First-principles data

compound	space group	functional	result
BaGe3	P6_3/mmc, No. 194	DFT-r2SCAN	mass density 5.66 g/cm3; formation energy with respect to competing phases 83 meV atom⁻¹; cohesive energy per atom 3.81 eV/atom; electronic density of states at the Fermi level N(E_F) 0.34 per eV per atom
SnPdLa	P-62m, No. 189	DFT-r2SCAN	mass density 8.38 g/cm3; cohesive energy per atom 4.75 eV/atom; electronic density of states at the Fermi level N(E_F) 0.24 per eV per atom
MoCu3Cl6	P31m, No. 157	r2SCAN+rVV10	mass density 3.95 g/cm3; formation energy with respect to competing phases 54 meV atom⁻¹; cohesive energy per atom 3.46 eV/atom
MnCuCs2F6	P4_2/mnm, No. 136	r2SCAN+U	mass density 5.20 g/cm3; formation energy with respect to competing phases 19 meV atom⁻¹